Calculated properties

Task: estimate the r2SCAN+rVV10 with HSE06 band edges result for the Br_S defect in Ga₂TeS₄ [I4/m] (remark: further charges may be stable).
Answer: PL band width W(300 K) for hole capture by the 0 state 0.52 eV

Q: What does r2SCAN+U give for HoCoB₅O₁₀ [P2₁/c]?
A: The total moment (4f moments not included) is 3 μB per formula unit and the magnetization μ₀M without 4f moments is 0.23 T.

Task: estimate the GAM result for RbOsBr₆ [R-3m] (at a pressure of 1 GPa).
Answer: net magnetic moment μ 0.38 Bohr magnetons per atom

Task: estimate the HSE06 hybrid DFT result for PbTi₂O₆ [C2/m].
Answer: HSE06 lattice thermal conductivity in the a direction at 300 K from the phonon BTE 4.59 W/(m K), bb component of the lattice thermal conductivity tensor at 300 K (BTE with HSE06 force constants) 6.84 W/(m K), lattice thermal conductivity along the c axis at 300 K (BTE, HSE06) 4.81 W/(m K), thermal-conductivity-weighted median phonon mean free path at 300 K from HSE06 BTE calculations 17.2 nm, HSE06-BTE average κ_lat at 300 K with no isotope scattering 5.39 W/(m K) and relative contribution of four-phonon processes to the scattering of heat-carrying modes at 300 K, from the Boltzmann transport equation with HSE06 7.1 %

Q: What does r2SCAN+rVV10 give for Sr4AsN4 [C2]?
A: The formation energy per atom is -0.83 eV atom⁻¹.

Task: estimate the r2SCAN+U result for Rb₂GaNp₃O₁₂ [C2/m].
Answer: calculated electronic band gap 1.49 eV

Task: estimate the r2SCAN+rVV10 result for C₁₆H₁₇NO₂S [P-1].
Answer: average partial charge on carbon by Bader partitioning -0.02 e, average partial charge on hydrogen by Bader partitioning 0.08 e, average partial charge on oxygen by Bader partitioning -1.39 e, average partial charge on nitrogen by Bader partitioning -1.40 e and average partial charge on sulfur by Bader partitioning 3.17 e

Q: What does r2SCAN+rVV10 give for Ag₃Cu [P6₃/mmc]?
A: The cell volume per atom is 15.7 Å^3/atom.

Q: What does GW (G0W0 from HSE06) give for BeZn3S3Se [Cm]?
A: The calculated electronic band gap is 4.17 eV.

Task: estimate the DFT (PBEsol) result for ThFe₂Si₂ [I4/mmm] (uniaxially strained by -2.4% along [100]).
Answer: minimum optical phonon frequency ω_min at the Γ point (imaginary modes negative) 135.6 1/cm

Q: What does DFT (PBEsol) give for TaRu₅ [P4/mmm] (at the lattice parameters of TaCu₅)?
A: The ρλ figure of merit for c-axis transport is 8.629 10⁻¹⁶ Ω m².

Q: What does r2SCAN meta-GGA give for SrIrZn₂ [R3m] (under biaxial strain of -4.5% in the (0001) plane)?
A: The strain perpendicular to the (0001) plane is 3.242 %.